At the r2SCAN level, MgPtCuGa in F-43m, #216 shows a reflectance at 450 nm of 43 %, a reflectance at 550 nm of 41 %, a reflectance at 633 nm of 78 % and a reflectance at 650 nm of 81 %.

At the r2SCAN level, a neutral S vacancy in Ag2HgGeS4 in Pc (site 2a at 0.83 0.33 0.73, S-rich) shows a ΔE_f of 1.51 eV.

At the r2SCAN level, a complex of a N monovacancy and substitutional F on the O site (VN–FO) in sinoite (disilicon dinitride oxide) (remark: F_O–v_N can rearrange into a lower defect; at or just beyond a band edge in HSE06) shows an ε(2-/3-) − E_v of 6.05 eV.

According to r2SCAN+U, PuHfO3 in Pnma, #62 has a d_NN(Hf–O) of 2.09 Å and a d_NN(Pu–O) of 2.50 Å.

According to r2SCAN, La2Pt6Al in P-3m1 has a N(E_F) including spin-orbit coupling of 0.29 per eV per atom and a cohesion energy calculated with SO coupling of 5.75 eV/atom.

At the r2SCAN level, CaY3Ag4 in P4/mmm, #123 shows a real part of the dielectric constant at a wavelength of 633 nm of -4.4 and an Im(ε) at 633 nm of 5.0.

At the SevenNet-l3i5 (machine-learned potential) level, Hf2Zr4Pt3AuNi2Al6 in Cm shows a V/N of 17.5 Å³ per atom.

According to r2SCAN+U+rVV10, InCrBr3 in P21/c, #14 has an elastic tensor component C46 of 2.3 GPa.